DFT results

We ran PW91 on tetragonal Zr₂HfCN₂ in I4mm and found that its volume of the conventional unit cell (12 atoms) is 148.4 Å³ and its volume per atom is 12.37 Å³.

When tetragonal Pb₂ZnTi in P4/mmm is calculated with TM, the volume of the conventional unit cell (4 atoms) is 84.94 Å³ and the volume per atom is 21.23 Å³.

We ran r²SCAN on YNi2B2C in I4/mmm and found that its volume of the unit cell is 128.9 Å³ and its number of formula units Z is 2.

We ran GGA-PBEsol on tetragonal In₂NiCo in P4/mmm and found that its unit-cell volume (4 atoms) is 59.10 Å³ and its volume per atom is 14.77 Å³.

We ran MACE-MPA-0+D3(BJ) (machine-learned potential) on orthorhombic C₂HCl₅ in Pnma and found that its unit cell volume (32 atoms) is 695.7 Å³ and its volume per atom is 21.74 Å³.

When Na4BaSb2 in R-3m is calculated with r²SCAN+rVV10, the unit cell volume (hexagonal axes) is 652.9 Å³, the number of atoms in the cell is 21 and the volume per atom is 31.09 Å³.

We ran GGA-PBEsol on monoclinic Ti₂TaCN₂ in Cm and found that its unit-cell volume (12 atoms) is 122.3 Å³.

When hexagonal Fe₂SeTe in P6̄m2 is calculated with GGA-PBEsol, the volume of the unit cell is 64.67 Å³ and the number of formula units Z is 1.

When tetragonal Zr₂Sc in I4/mmm is calculated with r²SCAN+SOC, the unit-cell volume is 141.8 Å³ and the number of atoms in the cell is 6.

We ran GGA-PBEsol on trigonal CSi₃O₈ in P3m1 and found that its cell volume (Z = 1) is 182.5 Å³.

We ran r²SCAN on tetragonal W₃VTi₂ in P4/mmm and found that its cell volume V (6 atoms) is 92.35 Å³ and its volume per atom is 15.39 Å³.

When tsumoite (bismuth monotelluride) is calculated with r²SCAN+rVV10, the unit cell volume is 419.2 Å³ and the number of formula units Z is 6.

We ran SCAN on LaScO3 in P3m1 and found that its unit cell volume is 69.33 Å³ and its number of atoms in the cell is 5.

We ran mBEEF on antiperovskite Ba3SnO in Pm-3m and found that its cell volume is 164.5 Å³, its number of atoms in the cell is 5 and its volume per atom is 32.90 Å³.

We ran GAM on hexagonal SnIn₂Fe₆Sb in P6̄m2 and found that its unit cell volume is 175.5 Å³ and its number of formula units Z is 1.

When Fe3Ni12Zn in P4/mmm is calculated with r²SCAN, the volume of the conventional unit cell is 173.9 Å³ and the number of formula units Z is 1.